| Crystal | Symmetry | Functional | ΔEf [eV atom⁻¹] | expt. |
|---|---|---|---|---|
| PdPb2 | I4/mcm | optB86b-vdW | -0.19 | - |
| tantalum(III) chloride (TaCl3) | C2/m | r2SCAN-L | -1.38 | TaCl3 (phase not stated): formation enthalpy -553.5 kJ/mol (298 K) |
| Cu2GaSbS4 | Pmn21 | r²SCAN | -0.41 | - |
| NaGaSi2N4 | I-4 | HSE | -0.81 | - |